compound	space group	method	result
Zr<sub>5</sub>TiN<sub>6</sub>	C2/m, No. 12	r2SCAN	elastic modulus c<sub>11</sub> 461 GPa; elastic modulus c<sub>12</sub> 148 GPa; elastic modulus c<sub>13</sub> 180 GPa; elastic modulus c<sub>22</sub> 461 GPa; elastic modulus c<sub>23</sub> 177 GPa; elastic modulus c<sub>33</sub> 433 GPa
MgHfRhIr	F-43m	r2SCAN	elastic modulus c<sub>11</sub> 297 GPa; elastic modulus c<sub>12</sub> 131 GPa; elastic modulus c<sub>44</sub> 96.9 GPa
V<sub>2</sub>MnSi<sub>6</sub>	C222, No. 21	r2SCAN	elastic modulus c<sub>11</sub> 401 GPa; elastic modulus c<sub>12</sub> 56.8 GPa; elastic modulus c<sub>13</sub> 76.3 GPa; elastic modulus c<sub>22</sub> 375 GPa; elastic modulus c<sub>23</sub> 89.6 GPa; elastic modulus c<sub>33</sub> 425 GPa
La<sub>4</sub>C<sub>2</sub>Cl<sub>5</sub>	Immm, No. 71	r2SCAN+rVV10	elastic modulus c<sub>11</sub> 85.7 GPa; elastic modulus c<sub>12</sub> 43.1 GPa; elastic modulus c<sub>13</sub> 6.9 GPa; elastic modulus c<sub>22</sub> 87.4 GPa; elastic modulus c<sub>23</sub> 19.9 GPa; elastic modulus c<sub>33</sub> 105 GPa
Ca<sub>8</sub>Fe<sub>5</sub>Al<sub>3</sub>O<sub>20</sub>	P1, No. 1	r2SCAN+U	elastic modulus c<sub>45</sub> 0.4 GPa; elastic modulus c<sub>46</sub> -0.3 GPa; elastic modulus c<sub>56</sub> 7.4 GPa
MgCrRh<sub>4</sub>Ga<sub>2</sub>	P4/mmm, No. 123	r2SCAN	elastic modulus c<sub>11</sub> 331 GPa; elastic modulus c<sub>12</sub> 98.0 GPa; elastic modulus c<sub>13</sub> 142 GPa; elastic modulus c<sub>33</sub> 286 GPa; elastic modulus c<sub>44</sub> 118 GPa; elastic modulus c<sub>66</sub> 72.0 GPa
PaMnH<sub>6</sub>	R-3m, No. 166	r2SCAN	elastic modulus c<sub>11</sub> 294 GPa; elastic modulus c<sub>12</sub> 77.8 GPa; elastic modulus c<sub>13</sub> 63.9 GPa; elastic modulus c<sub>33</sub> 180 GPa; elastic modulus c<sub>44</sub> 49.4 GPa; elastic modulus c<sub>14</sub> 25.5 GPa
ScHfTe<sub>4</sub>	P2/m, No. 10	r2SCAN+rVV10	elastic modulus c<sub>11</sub> 40.1 GPa; elastic modulus c<sub>12</sub> 17.1 GPa; elastic modulus c<sub>13</sub> 17.3 GPa; elastic modulus c<sub>22</sub> 66.1 GPa; elastic modulus c<sub>23</sub> 18.1 GPa; elastic modulus c<sub>33</sub> 66.3 GPa
C<sub>6</sub>H<sub>7</sub>CdI<sub>2</sub>NO	P-1, No. 2	r2SCAN+rVV10	elastic modulus c<sub>11</sub> 21.0 GPa; elastic modulus c<sub>12</sub> 4.3 GPa; elastic modulus c<sub>13</sub> 5.1 GPa; elastic modulus c<sub>22</sub> 21.6 GPa; elastic modulus c<sub>23</sub> 10.5 GPa; elastic modulus c<sub>33</sub> 18.5 GPa
TiPd2Bi	P4/mmm	r2SCAN	elastic modulus c<sub>11</sub> 171 GPa; elastic modulus c<sub>12</sub> 117 GPa; elastic modulus c<sub>13</sub> 112 GPa; elastic modulus c<sub>33</sub> 111 GPa; elastic modulus c<sub>44</sub> 40.9 GPa; elastic modulus c<sub>66</sub> 40.6 GPa
Ba2W3O10	C2/m	r2SCAN+U	elastic modulus c<sub>46</sub> -0.4 GPa
manganese(II) bisulfate (Mn(HSO<sub>4</sub>)<sub>2</sub>)	P2<sub>1</sub>/c, No. 14	r2SCAN+U	elastic modulus c<sub>46</sub> 1.1 GPa
Co<sub>3</sub>Ir<sub>7</sub>	C2/m, No. 12	r2SCAN	elastic modulus c<sub>11</sub> 535 GPa; elastic modulus c<sub>12</sub> 221 GPa; elastic modulus c<sub>13</sub> 149 GPa; elastic modulus c<sub>22</sub> 476 GPa; elastic modulus c<sub>23</sub> 217 GPa; elastic modulus c<sub>33</sub> 550 GPa
La<sub>3</sub>Cu<sub>2</sub>Al<sub>4</sub>	C2/m, No. 12	r2SCAN	elastic modulus c<sub>44</sub> 40.4 GPa; elastic modulus c<sub>55</sub> 13.6 GPa; elastic modulus c<sub>66</sub> 34.0 GPa; elastic modulus c<sub>15</sub> 16.1 GPa; elastic modulus c<sub>25</sub> -1.0 GPa; elastic modulus c<sub>35</sub> 2.4 GPa
Sr<sub>4</sub>Au<sub>2</sub>N	I4/mmm, No. 139	r2SCAN	elastic modulus c<sub>11</sub> 76.6 GPa; elastic modulus c<sub>12</sub> 14.0 GPa; elastic modulus c<sub>13</sub> 27.3 GPa; elastic modulus c<sub>33</sub> 69.0 GPa; elastic modulus c<sub>44</sub> 14.5 GPa; elastic modulus c<sub>66</sub> 16.5 GPa
MnTaWO6	P42nm	r2SCAN+U	elastic modulus c<sub>11</sub> 259 GPa; elastic modulus c<sub>12</sub> 163 GPa; elastic modulus c<sub>13</sub> 149 GPa; elastic modulus c<sub>33</sub> 332 GPa; elastic modulus c<sub>44</sub> 84.1 GPa; elastic modulus c<sub>66</sub> 179 GPa
Sc5SiS5	C2/m	r2SCAN	elastic modulus c<sub>46</sub> -1.0 GPa
strontium cobalt vanadate (SrCo<sub>2</sub>V<sub>2</sub>O<sub>8</sub>)	I4<sub>1</sub>cd, No. 110	r2SCAN+U and HSE06	elastic modulus c<sub>11</sub> 157 GPa; elastic modulus c<sub>12</sub> 67.0 GPa; elastic modulus c<sub>13</sub> 64.2 GPa; elastic modulus c<sub>33</sub> 144 GPa; elastic modulus c<sub>44</sub> 48.3 GPa; elastic modulus c<sub>66</sub> 43.1 GPa
SrLa<sub>8</sub>Co<sub>4</sub>	I4/m, No. 87	r2SCAN	elastic modulus c<sub>11</sub> 30.5 GPa; elastic modulus c<sub>12</sub> 24.4 GPa; elastic modulus c<sub>13</sub> 28.6 GPa; elastic modulus c<sub>33</sub> 46.1 GPa; elastic modulus c<sub>44</sub> 11.6 GPa; elastic modulus c<sub>66</sub> 13.5 GPa
LiBa<sub>4</sub>W<sub>2</sub>N<sub>7</sub>	P2/c, No. 13	r2SCAN	elastic modulus c<sub>11</sub> 122 GPa; elastic modulus c<sub>12</sub> 65.7 GPa; elastic modulus c<sub>13</sub> 51.6 GPa; elastic modulus c<sub>22</sub> 99.4 GPa; elastic modulus c<sub>23</sub> 36.4 GPa; elastic modulus c<sub>33</sub> 90.0 GPa
Cu2AuGe4	C2/m	r2SCAN	elastic modulus c<sub>11</sub> 131 GPa; elastic modulus c<sub>12</sub> 91.7 GPa; elastic modulus c<sub>13</sub> 71.6 GPa; elastic modulus c<sub>22</sub> 131 GPa; elastic modulus c<sub>23</sub> 71.9 GPa; elastic modulus c<sub>33</sub> 175 GPa
Y<sub>6</sub>IrAg<sub>5</sub>	Cmmm, No. 65	r2SCAN	elastic modulus c<sub>44</sub> 34.8 GPa; elastic modulus c<sub>55</sub> 32.9 GPa; elastic modulus c<sub>66</sub> 26.1 GPa
Co<sub>2</sub>RuIr<sub>2</sub>	P-3m1, No. 164	r2SCAN	elastic modulus c<sub>11</sub> 570 GPa; elastic modulus c<sub>12</sub> 197 GPa; elastic modulus c<sub>13</sub> 142 GPa; elastic modulus c<sub>33</sub> 536 GPa; elastic modulus c<sub>44</sub> 136 GPa; elastic modulus c<sub>14</sub> 18.5 GPa
nickel gallium oxide (NiGa<sub>2</sub>O<sub>4</sub>)	Imma, No. 74	r2SCAN+U	elastic modulus c<sub>11</sub> 336 GPa; elastic modulus c<sub>12</sub> 116 GPa; elastic modulus c<sub>13</sub> 170 GPa; elastic modulus c<sub>22</sub> 361 GPa; elastic modulus c<sub>23</sub> 164 GPa; elastic modulus c<sub>33</sub> 309 GPa